Computed values

* ScBO$_{3}$ (space group No. 155): GGA-PBE magnetic moment 0.00 μB/formula unit
* MgTi$_{6}$Al (space group No. 187): GGA-PBE net magnetic moment 0.00 μB per formula unit
* Li$_{2}$CrVO$_{4}$ (space group No. 12): r²SCAN+U net magnetic moment 1.00 μB per formula unit
* CaV$_{4}$O$_{9}$ (space group No. 85): r²SCAN+U total spin moment per formula unit 0.00 μB
* Pd$_{5}$Ni (space group No. 164): r²SCAN magnetic moment 2.71 μB/formula unit
* Tl$_{2}$HfO$_{3}$ (space group No. 63): r²SCAN+rVV10 net moment per formula unit 0.00 μB
* RuCoAl (space group No. 63): r²SCAN+rVV10 (remark: another spin order may be lower) net moment m per formula unit 2.52 μB
* Pb3ZrO5 (space group P21/c): r²SCAN+rVV10 magnetic moment 0.00 μB/formula unit
* VSn2PtS8 (space group P2/m): r²SCAN+SOC (remark: another spin order may be lower) total spin moment 1.02 μB/formula unit
* Na$_{3}$FeSc$_{2}$Ir$_{2}$O$_{9}$ (space group No. 187): r²SCAN (remark: the magnetic order is undecided) total magnetic moment 1.65 μB per formula unit
* Rb$_{2}$NiPu$_{3}$O$_{12}$ (space group No. 166): r²SCAN total spin moment per formula unit 6.00 μB
* Fe$_{3}$Co$_{3}$Ni (space group No. 107): GGA-PBEsol (remark: another spin order may be lower) total spin moment per formula unit 13.50 μB
* Fe$_{8}$B$_{3}$C (space group No. 89): HSE (remark: another spin order may be lower) net magnetic moment 22.12 μB per formula unit
* AgTbLa2 (space group P4/mmm): GGA-PBEsol (remark: another spin order may be lower) magnetic moment per formula unit 6.4 μB
* Co$_{2}$PtNi (space group No. 47): r²SCAN (remark: another spin order may be lower) net moment 5.07 μB/formula unit
* CuMoO4 (space group P4/nbm): MS-PBEl (remark: another spin order may be lower) magnetic moment 1.00 μB per formula unit